First-principles data

With r2SCAN, we obtain for Al1 Ge1 Ru2 (P4/mmm) a conventional cell volume of 53.14 Å³, a number of formula units Z of 1 and a volume per atom of 13.28 Å³.
Calculations on Ag3 Ra2 Sb3 Sr1 (P6_322) with r²SCAN+rVV10 yield a conventional cell volume (Z = 2) of 568.8 Å³.
With SCAN, we obtain for Ge4 Ni1 Pt3 Zr4 (R3m) a conventional cell volume (hexagonal axes) of 668.5 Å³, a number of formula units Z of 3 and a volume per atom of 18.57 Å³.
Calculations on Cd2 O3 Zn1 (Imm2) with r2SCAN yield a conventional cell volume (12 atoms) of 175.4 Å³ and a volume per atom of 14.62 Å³.
With r2SCAN, we obtain for C15 NbCo2 (Fd-3m) a conventional cell volume of 311.3 Å³ and a number of atoms in the cell of 24.
Calculations on Ag1 Au3 Bi2 (I4/mmm) with optB88-vdW yield a conventional cell volume (12 atoms) of 303.0 Å³ and a volume per atom of 25.25 Å³.
With r²SCAN+SOC, we obtain for N3 W2 Zr1 (I4/mmm) a conventional cell volume (Z = 2) of 128.8 Å³.
With PBEsol, we obtain for Au1 Mn2 Ni2 (P4/mbm) a conventional cell volume (10 atoms) of 127.3 Å³.
With rigid-ion Morse (force field), we obtain for O8 Sn3 Zr1 (Immm) a conventional cell volume (24 atoms) of 292.5 Å³.
Calculations on Sr4AsSe2I (P2/m) with r²SCAN+rVV10 yield a conventional cell volume of 259.8 Å³ and a number of formula units Z of 1.
Calculations on O2 Ti1 (P6_3/mmc) with PBEsol yield a conventional cell volume of 291.1 Å³, a number of formula units Z of 4 and a volume per atom of 24.26 Å³.
With PBEsol, we obtain for N1 Nb2 Zr1 (P4/nmm) a conventional cell volume (8 atoms) of 119.9 Å³.
Calculations on Bi1 Sb1 Se5 Sn2 (R3m) with vdW-DF-cx yield a conventional cell volume (hexagonal axes, 27 atoms) of 745.1 Å³ and a volume per atom of 27.59 Å³.
Calculations on Cu1 Mo2 Ni1 Ti8 (I4/mmm) with r2SCAN yield a conventional cell volume of 371.4 Å³ and a number of formula units Z of 2.
With HSE06, we obtain for Al1 Pd2 V1 (P4/mmm) a conventional cell volume of 55.92 Å³ and a number of formula units Z of 1.
With LDA, we obtain for Al2 Ca2 Se5 (P-3m1) a conventional cell volume (Z = 1) of 221.4 Å³.
With r2SCAN, we obtain for Ga1 Zn4 (R-3m) a conventional cell volume (hexagonal axes, Z = 3) of 225.8 Å³ and a volume per atom of 15.05 Å³.
Calculations on B2 Ge2 O8 Sr1 (Pnma) with r2SCAN yield a conventional cell volume of 615.7 Å³ and a number of atoms in the cell of 52.
Calculations on Ca1 Mg1 O3 Zn1 (P3m1) with MACE-MPA-0 (machine-learned potential) yield a conventional cell volume (Z = 1) of 84.83 Å³.
With LDA, we obtain for Au6 Pd1 (P4/mmm) a conventional cell volume (7 atoms) of 124.4 Å³.
Calculations on O1 Sr2 Te1 (R-3m) with LDA yield a conventional cell volume (hexagonal axes, 12 atoms) of 292.0 Å³.
Calculations on Ge1 Pt4 (P-1) with PET-OMat-S (machine-learned potential) yield a conventional cell volume (10 atoms) of 156.8 Å³ and a volume per atom of 15.68 Å³.
Calculations on Cu1 Pd1 V3 (I4mm) with r2SCAN yield a conventional cell volume of 134.2 Å³ and a number of atoms in the cell of 10.
Calculations on Li3MoO4(OH) (R3m) with r²SCAN+rVV10 yield a conventional cell volume (hexagonal axes, 30 atoms) of 417.6 Å³.